At the r²SCAN level, Mn₂ZnS₄ [Fd3̄m] shows a volume magnetization μ0M of 0.72 T and a degree of spin polarisation at the Fermi energy of 100 %.